Calculated properties

Hf7W6O30 [P3] | r2SCAN+rVV10 | mean atomic volume 13.5 Å³ per atom
CaPd4AuSn2 [R-3m] | r²SCAN | mean atomic volume 18.0 Å³ per atom
LiZn2InSe4 [I-42m, no. 121] | r²SCAN | mean atomic volume 24.3 Å³ per atom
Fr2OsO2F4 [C2/m, no. 12] | r²SCAN | mean atomic volume 20.0 Å³ per atom